LaY2Sb3 (space group P-3m1, trigonal) was studied in r2SCAN+rVV10, where its small-sphere absorption in water over the 400–700 nm range equals 12 μm²/μm³ and its small-sphere absorption in water over the 700–1350 nm range equals 4.8 μm²/μm³. ZrTaFe (space group Amm2, orthorhombic) was studied in r²SCAN, where its free-carrier plasma frequency equals 1.72 eV, its √⟨v_F²⟩ equals 1.70 ×10⁵ m/s, its product of electrical resistivity ρ and carrier mean free path λ equals 31.1 ×10⁻¹⁶ Ω m², its minimum plasma frequency equals 0.86 eV, its largest intraband plasma frequency equals 2.04 eV and its product of resistivity and electron mean free path along the most favourable axis equals 23.1 ×10⁻¹⁶ Ω m².